{"compound": "orthorhombic Al6 Nb1 Ti1", "space_group": "Cmmm", "method": "PBEsol+DMFT", "Sommerfeld coefficient [mJ/(mol K²)]": 6.248}
{"compound": "cubic Co1 Cu4 Ta1", "space_group": "F-43m", "system": "on the lattice of TaIrCu4", "method": "PBEsol+DMFT", "Sommerfeld coefficient [mJ/(mol K²)]": 4.896}
{"compound": "WCo4", "space_group": "I4/m", "method": "PBEsol+DMFT", "Sommerfeld coefficient [mJ/(mol K²)]": 43.810}
{"compound": "orthorhombic Mo1 Ta1", "space_group": "Cmme", "method": "PBEsol+DMFT", "Sommerfeld coefficient [mJ/(mol K²)]": 3.562}
{"compound": "cubic Co1 Ru1 Sc2", "space_group": "Fm-3m", "method": "PBEsol+DMFT", "Sommerfeld coefficient [mJ/(mol K²)]": 6.148}
{"compound": "ZrNi2", "space_group": "Fd-3m", "method": "PBEsol+DMFT", "Sommerfeld coefficient [mJ/(mol K²)]": 8.628}
{"compound": "cubic In1 Mg1 Pd1 Ru1", "space_group": "F-43m", "method": "PBEsol+DMFT", "Sommerfeld coefficient [mJ/(mol K²)]": 5.320}
{"compound": "orthorhombic Co4 La1 Y3", "space_group": "Imm2", "method": "PBEsol+DMFT", "Sommerfeld coefficient [mJ/(mol K²)]": 68.384}